Simulation summary

- BeLu2P2S [P-6m2, hexagonal]: DFT (r2SCAN) conventional cell volume 141.6 Å³, number of formula units Z 1
- CaGa2Si2As4 [R-3m]: r2SCAN+rVV10 unit-cell volume (hexagonal axes) 612.6 Å³, number of formula units Z 3, volume per atom 22.69 Å³
- KBe4Sb3 [P4/mmm, tetragonal]: DFT (r2SCAN) unit cell volume (8 atoms) 175.2 Å³
- tetragonal WB: DFT (r2SCAN) unit cell volume 165.4 Å³, number of formula units Z 8